First-principles data

Ag₂MgLa₈ (space group C2/m); DFT-r2SCAN; field gradient Vzz (Mg): 0.76 ×10²¹ V/m²; field gradient's asymmetry (Mg): 0.46; quadrupole coupling size (Mg): 3.64 MHz; highest NQR line (Mg): 1.05 MHz; field gradient Vzz (Ag): 2.68 ×10²¹ V/m²; field gradient's asymmetry (Ag): 0.83
NpB₂O₆ (space group C2); r2SCAN+rVV10; field gradient Vzz (B): 2.52 ×10²¹ V/m²; field gradient's asymmetry (B): 0.41; quadrupole coupling size (B): 2.47 MHz; highest NQR line (B): 1.27 MHz
C₂₂H₁₂N₂O₂S (space group P1̄); r2SCAN+rVV10; field gradient Vzz (S): 5.47 ×10²¹ V/m²; field gradient's asymmetry (S): 0.14; quadrupole coupling size (S): 9.18 MHz; highest NQR line (S): 4.60 MHz
Sr2CuAg4Al5 (space group Amm2); DFT-r2SCAN; field gradient Vzz (Cu): -0.69 ×10²¹ V/m²; field gradient's asymmetry (Cu): 0.57; quadrupole coupling size (Cu): 3.68 MHz; highest NQR line (Cu): 1.94 MHz
MgPTe₃ (space group C2/m); r2SCAN+rVV10; field gradient Vzz (Mg): -0.176 ×10²¹ V/m²; field gradient's asymmetry (Mg): 0.09; quadrupole coupling size (Mg): 0.848 MHz; highest NQR line (Mg): 0.254 MHz; field gradient Vzz (P): 1.57 ×10²¹ V/m²; field gradient's asymmetry (P): 0.00
AuNi₂FeN (space group P4/mmm); DFT-r2SCAN; field gradient Vzz (N): -0.76 ×10²¹ V/m²; field gradient's asymmetry (N): 0.00; quadrupole coupling size (N): 0.374 MHz; highest NQR line (N): 0.281 MHz
V₁₃BaO₁₈ (space group P1); r2SCAN+U; field gradient Vzz (Ba): -2.64 ×10²¹ V/m²; field gradient's asymmetry (Ba): 0.95; quadrupole coupling size (Ba): 15.1 MHz; highest NQR line (Ba): 8.60 MHz
NpPd₂Rb₂Se₄ (space group C2/m); r2SCAN+rVV10; field gradient Vzz (Rb): -3.19 ×10²¹ V/m²; field gradient's asymmetry (Rb): 0.43; quadrupole coupling size (Rb): 10.3 MHz; highest NQR line (Rb): 5.30 MHz
Ba2CeAg2S5 (space group C2/m); r2SCAN+rVV10; field gradient Vzz (Ag): 6.32 ×10²¹ V/m²; field gradient's asymmetry (Ag): 0.29; field gradient Vzz (Ba): 7.44 ×10²¹ V/m²; field gradient's asymmetry (Ba): 0.26; quadrupole coupling size (Ba): 42.4 MHz; highest NQR line (Ba): 21.5 MHz
CoOs(NH₃)₆(SCN)₆ (space group P1̄); r2SCAN+rVV10; field gradient Vzz (Co): 0.88 ×10²¹ V/m²; field gradient's asymmetry (Co): 0.47; quadrupole coupling size (Co): 8.98 MHz; highest NQR line (Co): 1.88 MHz
Na3BN2 (space group P21/c); DFT-r2SCAN; field gradient Vzz (B): -3.47 ×10²¹ V/m²; field gradient's asymmetry (B): 0.01; quadrupole coupling size (B): 3.40 MHz; highest NQR line (B): 1.70 MHz
Zr₂ZnF₁₁ (space group C2/c); DFT-r2SCAN; field gradient Vzz (Zn): 0.83 ×10²¹ V/m²; field gradient's asymmetry (Zn): 0.53; quadrupole coupling size (Zn): 2.46 MHz; highest NQR line (Zn): 0.703 MHz; field gradient Vzz (Zr): 9.18 ×10²¹ V/m²; field gradient's asymmetry (Zr): 0.28